Crystal	System	experiment	Method	Remark	Result
rhombohedral Ti₈C₅(0001) contact to cubic BaS(100)	-	-	r²SCAN+rVV10 with HSE06 band edges	this method failed a lab check: a barrier's change between two metals on one substrate	n-type barrier height 0.02 eV; p-type barrier height 3.05 eV
orthorhombic NiSi(111) contact to rhombohedral SnSb₂Te₄(0001)	-	-	r²SCAN+rVV10 with HSE06 band edges	this method failed a lab check: a barrier's change between two metals on one substrate	n-type barrier height -0.0717 eV; p-type barrier height 0.290 eV
fcc Cu(100) contact to rhombohedral CaMgC₂O₆(10-14)	-	-	r²SCAN+rVV10 with HSE06 band edges	this method failed a lab check: a barrier's change between two metals on one substrate	n-type barrier height 2.90 eV; p-type barrier height 4.30 eV
rhombohedral LiPb(10-11) contact to tetragonal Cu₂CdSiTe₄(103), coincidence cell 3	-	-	r²SCAN+rVV10 with HSE06 band edges	this method failed a lab check: a barrier's change between two metals on one substrate	n-type barrier height 0.238 eV; p-type barrier height 0.901 eV
Fm-3m Cu(100) on P4mm PbTiO3(100)	-	-	r²SCAN+rVV10 with HSE06 band edges	this method failed a lab check: a barrier's change between two metals on one substrate	n-type barrier height 0.42 eV; p-type barrier height 2.44 eV
Pt₂Te₃/c-BN(110) interface	-	-	r²SCAN with HSE06 band edges	this method failed its lab check	n-type barrier height 2.54 eV; p-type barrier height 3.24 eV
tetragonal SrNb₄O₆(001) contact to zircon-type ZrSiO₄(110)	-	-	r²SCAN+rVV10 with HSE06 band edges	this method failed a lab check: a barrier's change between two metals on one substrate	n-type barrier height 0.953 eV; p-type barrier height 5.54 eV
orthorhombic CrB(010) contact to orthorhombic Sr₃Sn₂O₇(100)	-	-	r²SCAN+rVV10 with HSE06 band edges	this method failed a lab check: a barrier's change between two metals on one substrate	n-type barrier height 0.29 eV; p-type barrier height 3.84 eV
Sc in place of Co at the interface of CoSi2(001) on Si(001), with half a plane of Co	1.69×10¹⁴ per cm²	-	hybrid DFT (HSE06)	another sort of site lies lower; a lone dopant may differ; an idealized interface; the same calculation in r2SCAN failed its lab check	n-type SBH 0.29 eV; valence-band Schottky barrier 0.87 eV
Ag(111)/TiO₂(101) (anatase structure) interface	-	Ag on TiO2: Schottky barrier for electrons = 0.9 eV (approximate, after annealing in air at 250 C for 1 h, I-V)	r²SCAN+rVV10 with HSE06 band edges	-	n-type barrier height 0.201 eV
amorphous Ti0.6Be0.4O1.6 on GaN	-	-	r²SCAN with hybrid band edges	a learned potential made the glass; this method failed a lab check: barrier for electrons	ΔEc (Ti₀.₆Be₀.₄O₁.₆ relative to GaN) 0.802 eV
NbRh/diamond(110) interface	-	-	r²SCAN with HSE06 band edges	this method failed its lab check	n-type barrier height 4.19 eV; p-type barrier height 1.11 eV
orthorhombic VB(111) contact to orthorhombic AlInN₂(110) [wurtzite (10-10)]	-	-	r²SCAN+rVV10 with HSE06 band edges	this method failed a lab check: a barrier's change between two metals on one substrate	n-type barrier height 0.10 eV; p-type barrier height 2.41 eV
D03 Fe₃Si(110) contact to monoclinic Bi₂In₄S₉(001)	-	-	r²SCAN+rVV10 with HSE06 band edges	this method failed a lab check: a barrier's change between two metals on one substrate	n-type barrier height 0.318 eV; p-type barrier height 1.99 eV
cubic Pd₃Sn(111) contact to rhombohedral Al₂O₃(0001)	-	-	r²SCAN+rVV10 with HSE06 band edges	this method failed a lab check: a barrier's change between two metals on one substrate	n-type barrier height 5.09 eV; p-type barrier height 3.11 eV
I41/amd YSi2(103) on C2/c Y2SiO5(11-1)	-	-	r²SCAN+rVV10 with HSE06 band edges	this method failed a lab check: a barrier's change between two metals on one substrate	n-type barrier height 2.22 eV; p-type barrier height 4.34 eV
fcc Pt(110) contact to scheelite CaWO₄(101), coincidence cell 4	-	-	r²SCAN+rVV10 with HSE06 band edges	this method failed a lab check: a barrier's change between two metals on one substrate	n-type barrier height 2.39 eV; p-type barrier height 3.19 eV
Sc(0001)/KCl(001) (rock salt structure) interface	-	-	r²SCAN+rVV10 with HSE06 band edges	-	n-type barrier height 0.890 eV
TiRu/6H-SiC(000-1) interface	-	-	r²SCAN with HSE06 band edges	this method failed its lab check	n-type barrier height 1.24 eV; p-type barrier height 1.67 eV
hexagonal SrPd₅(10-10) contact to trigonal La₂O₃(0001)	-	-	r²SCAN+rVV10 with HSE06 band edges	this method failed a lab check: a barrier's change between two metals on one substrate	n-type barrier height 2.93 eV; p-type barrier height 2.34 eV
W(110)/ZrSiO₄(100) (zircon structure) interface	-	-	r²SCAN+rVV10 with HSE06 band edges	-	n-type barrier height 1.92 eV
Yb/In₂AsP(110) interface	-	-	r²SCAN with HSE06 band edges	this method failed a lab check: a barrier's change between two contacts on one III–V crystal; this method failed a lab check: a barrier's change between two nitrides or other such compounds on Si or Ge	n-type barrier height -0.356 eV; p-type barrier height 1.11 eV
Sc₅Si₃/Si(110) interface, with Sb segregated at the interface	-	-	r²SCAN with HSE06 band edges	this method failed its lab check	n-type barrier height 0.22 eV; p-type barrier height 0.89 eV
cubic HfRu(110) contact to rhombohedral InF₃(01-12)	-	-	r²SCAN+rVV10 with HSE06 band edges	this method failed a lab check: a barrier's change between two metals on one substrate	n-type barrier height 0.0472 eV; p-type barrier height 6.39 eV
tetragonal MnPd(101) contact to orthorhombic Si₂N₂O(100), coincidence cell 2	-	-	r²SCAN+rVV10 with HSE06 band edges	this method failed a lab check: a barrier's change between two metals on one substrate	n-type barrier height 4.06 eV; p-type barrier height 2.59 eV
Sc₃CoC₄/GaN(000-1) interface	-	-	r²SCAN with HSE06 band edges	this method failed its lab check	n-type barrier height 0.49 eV; p-type barrier height 2.66 eV
a-Ba₂Ga₂O₅ in contact with GaN	-	-	r²SCAN with hybrid band edges	a learned potential made the glass; this method failed a lab check: barrier for electrons	ΔEc (Ba₂Ga₂O₅ relative to GaN) 1.422 eV
monolayer GeSe on Cr(100)	-	-	r²SCAN+rVV10 with HSE06 band edges	the sheet didn't stay whole; this method failed a lab check: a barrier's change between two contacts, against spectra	n-type barrier height 0.20 eV; p-type barrier height 1.67 eV
HfNi₂Ga/CdS(0001) interface	-	-	r²SCAN with HSE06 band edges	this method failed its lab check	n-type barrier height -0.37 eV; p-type barrier height 2.53 eV
Zr in place of Ni at the interface of NiSi(101) on Si(111)	1.95×10¹⁴ per cm²	-	DFT (r2SCAN)	another sort of site lies lower; a lone dopant may differ; an idealized interface; this method failed its lab check	n-type SBH 0.48 eV; valence-band Schottky barrier 0.30 eV
Fm-3m Au(100) on P21/c NdSe2(100)	-	-	r²SCAN+rVV10 with HSE06 band edges	this method failed a lab check: a barrier's change between two metals on one substrate; 4f levels left out	n-type barrier height -0.16 eV; p-type barrier height 0.60 eV
ZrB₂/AlGaSb₂(001) interface	-	-	r²SCAN with HSE06 band edges	this method failed a lab check: a barrier's change between two contacts on one III–V crystal; this method failed a lab check: a barrier's change between two nitrides or other such compounds on Si or Ge	n-type barrier height 0.57 eV; p-type barrier height 0.27 eV